First-principles data

| Compound | Space group | Functional | Result |
|---|---|---|---|
| InAuMg | F-43m, cubic | the Boltzmann equation for a metal (on r²SCAN's electron-phonon coupling, with PBEsol's spin-orbit correction) | electron mean free path λ (300 K) 16.5 nm; phonon-limited electrical resistivity at 300 K (r2SCAN, including any spin-orbit correction) 6.47 μΩ cm; line resistivity at 8 nm linewidth and 300 K (square cross-section, r2SCAN with any spin-orbit coupling correction) 18.1 μΩ cm; Drude momentum relaxation time of electrons at 300 K in r2SCAN, with any spin-orbit coupling correction included 13.7 fs; maximum-to-minimum directional resistivity ratio from r2SCAN with any spin-orbit coupling correction 1.00; electrical resistivity due to phonon scattering at 300 K in the direction of highest conductivity (r²SCAN plus any spin-orbit coupling correction) 6.47 μΩ cm |
| ZnLaC | C2/m, monoclinic | phonons alone in PBEsol, at 300 K | electron mean free path λ (300 K) 2.6 nm |
| Zr4MgN5 | I4/m, tetragonal | phonons alone in PBEsol, at 300 K | electron mean free path λ (300 K) 8.3 nm |